DFT results

- LuLa3S4 in Cmmm: GGA-PBEsol lowest zone-center optical phonon frequency (negative if imaginary) 77.73 1/cm, λ 0.409, conduction-electron mean free path at 300 K 7.111 nm